Computed values

MACE-MPA-0+D3(BJ) (machine-learned potential) gives Ba3Mg2CdO6 (C2) a bulk modulus of 76 GPa.
DFT (r2SCAN) predicts that V2W3Cr (Cmmm, no. 65) has a mean Bader charge (V) of 0.75 e, a mean Bader charge (W) of -0.57 e and a mean Bader charge (Cr) of 0.23 e.
r2SCAN50 predicts that MgLiCuSnSe4 (I-4, no. 82) has a volume of 24.4 Å³ per atom.
hybrid DFT (HSE06) gives C on N's site in La3BO3N2 (Pnma) (site 4c at 0.24 0.25 0.3) a transition level above valence band (+3/+2) of 0.00 eV, a transition level below conduction band (+3/+2) of 2.15 eV, a transition level above valence band (+2/+1) of 0.76 eV, a transition level below conduction band (+2/+1) of 1.39 eV, a transition level above valence band (+1/0) of 1.07 eV and a transition level below conduction band (+1/0) of 1.08 eV.
DFT (r2SCAN) predicts that amorphous Si54Mg19Al15Zn12 oxide (remark: a learned potential made the glass) has a static dielectric constant of 6.60.
r2SCAN + spin-orbit coupling gives NaLiNb2O4 (P-3m1) a valence spin splitting of 0.00 meV, a valence spin splitting coefficient α of 0.00 eV Å, a conduction spin splitting of 0.00 meV and a conduction spin splitting coefficient α of 0.00 eV Å.
hybrid DFT (HSE06) predicts that ZnNiPuO6 (C2/c, no. 15) has a calculated band gap of 2.19 eV.
r2SCAN+D3(BJ)-ATM predicts that a neutral vacancy on the Ga sublattice (site 3 of 4) in Ga4B3As7 (Cm, no. 8) (simulation box of 42 atoms) (remark: doubtful) has a net spin moment of the cell of 0.443 μB and a largest spin moment on one atom of 0.102 μB.
DFT (r2SCAN) gives Ti2CoSb (P21/m, no. 11) a mean distance from Ti to its 2 nearest neighbours of 2.461 Å.
r2SCAN+U predicts that Rb2PuI4Br2 (C2/m, no. 12) has a field gradient Vzz (Rb) of -1.70 ×10²¹ V/m², a field gradient's asymmetry (Rb) of 0.11, a quadrupole coupling size (Rb) of 5.50 MHz, a highest NQR line (Rb) of 2.76 MHz, a field gradient Vzz (I) of 16.9 ×10²¹ V/m² and a field gradient's asymmetry (I) of 0.38.
DFT (r2SCAN) predicts that La4CuAu2As8 (P2, no. 3) has a shear modulus of 37 GPa and a Young's modulus of 95 GPa.
r2SCAN+rVV10 with HSE06 band edges gives the cubic BAs (111)B/hexagonal InGaO3 (10-10) interface, lattice match 2 a valence offset (film less substrate) of 3.47 eV and a conduction offset (film less substrate) of 1.93 eV.
r2SCAN+rVV10 gives PdNb2Te6 (C2/m, no. 12) a formation energy of -0.48 eV per atom.
DFT (r2SCAN) predicts that Ca4Ag3In (Pmm2, no. 25) has a width of hyperbolic range of 0.00 eV and a mean interband ε2 from 800 to 2500 nm of 34.
DFT (r2SCAN) predicts that CaRuAl4 (Pmma, no. 51) has a formation energy of -0.48 eV per atom.
DFT (r2SCAN) predicts that MoMn2B4 (Immm, no. 71) has a mean Bader basin volume (Mo) of 11.1 Å³, a mean Bader basin volume (Mn) of 9.1 Å³ and a mean Bader basin volume (B) of 7.6 Å³.
DFT (r2SCAN) gives AgInGe2O6 (C2/c) a bulk modulus of 99 GPa.
PET-OMat-S (machine-learned potential) gives inverse trirutile WV2O6 (+1.5% [100] uniaxial strain, lateral dimensions fixed) an energy relative to the unstrained cell of 2.044 meV/atom and a uniaxial stress, positive in tension of 3.833 GPa.
DFT (r2SCAN) gives TiMnCoGe (F-43m, no. 216) (600 K) a frequency below which heat is carried in 100 nm grains (50%) of 163 cm-1 and a frequency below which heat is carried in 100 nm grains (90%) of 278 cm-1.
DFT (r2SCAN) predicts that Ba3PuZr2O9 (P-3m1, no. 164) has a magnetic moment of 0.00 μB per atom.
DFT (r2SCAN) predicts that Ag2CdSiSeS3 (Cm) has a bulk over shear modulus of 3.60, a longitudinal sound speed of 4.11 km/s, a transverse sound speed of 1.85 km/s, a mean sound speed of 2.09 km/s, a Debye temperature of 219 K and a minimum lattice thermal conductivity of 0.54 W/(m K).
hybrid DFT (HSE06) gives a vacancy on the Se sublattice in TeSe5 (C2, no. 5) (Wyckoff site 4c, atomic coordinates 0.11, 0.61, 0.34) a transition level above valence band (+2/+1) of 0.28 eV, a transition level below conduction band (+2/+1) of 1.10 eV, a transition level above valence band (-1/-2) of 0.83 eV and a transition level below conduction band (-1/-2) of 0.55 eV.
DFT (r2SCAN) gives RhIr2Zn3Ga3 (P-62m) a volume of 14.5 Å³ per atom.
r2SCAN+rVV10 gives MgCd3Te4 (I-42m, no. 121) (300 K) a cubic forces at classical thermal displacements percent of harmonic of 24, a four phonon percent of heat carrying phonons scattering of 29 and a tunnelling percent of conductivity of 2.
r2SCAN+rVV10 gives SrSnO2 (Pmmn, no. 59) a magnetic moment of 0.00 μB per atom.
DFT (r2SCAN) predicts that CoGeOSe (Pca21, no. 29) has a hole mass (along c) of 1.4 m_e, a hole mass (along a) of 1.9 m_e and a hole mass (along b) of 9.7 m_e.
HSEsol predicts that a Mg-for-Co substitution in L21 FeCo2Ge (25% Mg substitution) has a density of states within about 0.4 eV of the Fermi level of 0.287 states/eV per atom, a spin polarisation near the Fermi level of -25.15 %, a net spin moment of the cell of 10.28 μB and a largest spin moment on one atom of 3.095 μB.
DFT (r2SCAN) gives Na4Ho3BiO8 (R-3m, no. 166) a mean Bader basin volume (Na) of 8.5 Å³, a mean Bader basin volume (Ho) of 13.2 Å³, a mean Bader basin volume (Bi) of 17.9 Å³ and a mean Bader basin volume (O) of 16.4 Å³.
PBEsol+U predicts that LiAg3TiSe2S2 (Cmm2, no. 35) has a transverse speed of sound in a polycrystal of 1.637 km/s and an elastic Debye temperature of 191.0 K.
HSE06 + spin-orbit coupling gives YSbSe3 (P21/m) a undoped conductivity over relaxation time (600 K) of 2.5e-05 ×10¹⁸ per Ω m s and a undoped conductivity over relaxation time (900 K) of 0.0026 ×10¹⁸ per Ω m s.
r2SCAN + spin-orbit coupling predicts that Y2CrNiSi2C (Cm) has an orbital moments (spins along b, Cr) of -0.009 μB, an orbital moments (spins along b, Ni) of 0.003 μB, an orbital moments (spins along [0.42 0 1], Cr) of -0.010 μB and an orbital moments (spins along [0.42 0 1], Ni) of 0.002 μB.
GFN1-xTB (tight binding) predicts that Nb8Ag (I4/mmm, no. 139) has an elastic constant C44 of 48.92 GPa, a Poisson's ratio (Hill average) of 0.364, a longitudinal speed of sound in a polycrystal of 4.227 km/s, a transverse speed of sound in a polycrystal of 1.953 km/s and an elastic Debye temperature of 249.7 K.